[r2SCAN] Ni1 Sn1 Th1 [F4̄3m], at 600 K: cubic force at classical thermal amplitudes (% of harmonic) = 19, four-phonon share of heat-carrying phonon scattering in per cent = 13, percentage contribution of tunneling to thermal conductivity = 4
[r2SCAN+U] In1 O10 U3 [P1̄]: electron effective mass along the c axis = 22 m_e
[PET-OMat-S (machine-learned potential)] Ir2InB [Cmcm], -0.5% uniaxial strain along [010]: strain energy per atom = 0.276 meV/atom, longitudinal stress in uniaxial tension (+) or compression (−) = -1.231 GPa
[r2SCAN+SOC] Ta3Mo5 [Im-3m]: DOS near E_F (about ±0.4 eV) = 0.555 states/eV per atom